When Ra₂SO (Imm2) is calculated with r2SCAN-L, the conventional cell volume is 476.6 Å³ and the number of atoms in the cell is 16.
We ran r²SCAN on Nb₆C₃N (R3) and found that its volume of the conventional unit cell (hexagonal axes) is 385.8 Å³ and its number of formula units Z is 3.
When Fe3TlTe3 (P63/m) is calculated with SevenNet-l3i5 (machine-learned potential), the cell volume V (14 atoms) is 332.1 Å³ and the volume per atom is 23.72 Å³.
When Bi₃InTa₁₂O₃₆ (Cm) is calculated with r2SCANh, the unit cell volume (104 atoms) is 1315 Å³.
When LiAgGa2Si2 (P-3m1) is calculated with GGA-PBE, the unit cell volume is 107.9 Å³ and the number of formula units Z is 1.
We ran optB88-vdW on Hf2WTe2 (I4/mmm) and found that its unit cell volume (10 atoms) is 236.6 Å³ and its volume per atom is 23.66 Å³.
We ran GGA-PBE on CoPtNi2 (P2/m) and found that its unit cell volume (Z = 1) is 49.23 Å³ and its volume per atom is 12.31 Å³.
We ran optB88-vdW on RuZnGaAl (F4̄3m) and found that its conventional cell volume (16 atoms) is 229.8 Å³.
We ran GGA-PBEsol on Y₆PdPtAg₄ (I4/mmm) and found that its unit-cell volume is 532.1 Å³ and its number of atoms in the cell is 24.
We ran r²SCAN on Ca2YPt (Cmcm) and found that its unit cell volume is 478.2 Å³ and its number of atoms in the cell is 16.
We ran r2SCAN+rVV10 on Ba₂SnTe₄ (Pbam) and found that its volume of the unit cell is 538.9 Å³ and its number of formula units Z is 2.
We ran MS-PBEl on Hf₄CuZnN₂ (P6̄m2) and found that its unit-cell volume (Z = 1) is 120.9 Å³ and its volume per atom is 15.11 Å³.
When Ta₄AlC₃ MAX phase is calculated with vdW-DF2, the unit-cell volume (16 atoms) is 215.7 Å³ and the volume per atom is 13.48 Å³.
We ran r²SCAN on BaPbHf₂Ge₃O₁₂ (P2₁2₁2₁) and found that its unit cell volume (76 atoms) is 1142 Å³.
When MgGaP (P4/nmm) is calculated with PET-OMAD-S (machine-learned potential), the unit cell volume (Z = 2) is 114.9 Å³.
We ran r²SCAN on Li2NpCl6 (P42/mnm) and found that its unit cell volume is 437.0 Å³, its number of atoms in the cell is 18 and its volume per atom is 24.28 Å³.